Computed values

Task: estimate the rVV10 result for WMo3S8 (P-6m2).
Answer: cell volume V 222.3 Å³ and number of formula units Z 1

Q: What does DFT-r2SCAN give for Cr3Si (Pm-3n)?
A: The conventional cell volume (Z = 2) is 91.68 Å³.

Q: What does DFT-r2SCAN give for BaCd (Pm-3m)?
A: The volume of the unit cell is 75.68 Å³, the number of atoms in the cell is 2 and the volume per atom is 37.84 Å³.

Task: estimate the DFT-r2SCAN result for BaMg3 (Fm-3m).
Answer: volume of the conventional unit cell (Z = 4) 487.7 Å³

Q: What does DFT-PBEsol give for MnGe2SSe2 (Imm2)?
A: The conventional cell volume (Z = 2) is 237.5 Å³ and the volume per atom is 19.79 Å³.

Task: estimate the DFT-PBEsol result for RuO2 (Pa-3).
Answer: unit cell volume 111.9 Å³, number of formula units Z 4 and volume per atom 9.321 Å³

Q: What does DFT-r2SCAN give for In4AsP3 (P-43m)?
A: The unit cell volume is 211.3 Å³ and the number of formula units Z is 1.

Q: What does DFT-PBEsol give for Ga2AlNP2 (Imm2)?
A: The volume of the conventional unit cell (Z = 2) is 199.0 Å³.